When D03 CrFe₃ is calculated with PBE (remark: doubtful), the unit-cell volume is 181.1 Å³, the number of formula units Z is 4 and the volume per atom is 11.32 Å³.
When NbV₂C₂ in R3̄m, No. 166 is calculated with r2SCAN+rVV10+SOC, the unit-cell volume (hexagonal axes, 15 atoms) is 165.8 Å³.
We ran GFN1-xTB (tight binding) on wurtzite AgBr and found that its unit-cell volume (Z = 2) is 126.5 Å³.
We ran r2SCAN+rVV10 on Tl₂ZnBr₄ in Pnma, No. 62 and found that its unit-cell volume (Z = 4) is 903.3 Å³ and its volume per atom is 32.26 Å³.
When Tl₂MnBr₄Cl₂ in I4/mmm, No. 139 is calculated with r2SCAN, the unit-cell volume is 514.1 Å³ and the number of atoms in the cell is 18.
We ran PBEsol on Ba2CaAl2P4 in C2/m and found that its unit-cell volume (18 atoms) is 436.3 Å³.
When BaPd₂H₄ in I4/mmm, No. 139 is calculated with r2SCAN, the unit-cell volume (14 atoms) is 218.8 Å³ and the volume per atom is 15.63 Å³.
We ran r2SCAN on CsSnI2Br in P4/mmm and found that its unit-cell volume is 228.3 Å³, its number of atoms in the cell is 5 and its volume per atom is 45.65 Å³.
When MnCu8 in I4/mmm is calculated with r2SCAN+rVV10 (remark: not the ground state), the unit-cell volume is 210.4 Å³ and the number of formula units Z is 2.
We ran r2SCAN on YNi3ZnAl in P2/m and found that its unit-cell volume is 87.12 Å³, its number of formula units Z is 1 and its volume per atom is 14.52 Å³.
We ran PBEsol on Zr₃Co in Cmcm, No. 63 and found that its unit-cell volume (16 atoms) is 304.2 Å³ and its volume per atom is 19.01 Å³.
We ran PBEsol on TaNbMo₄ in F4̄3m, No. 216 and found that its unit-cell volume is 400.8 Å³ and its number of formula units Z is 4.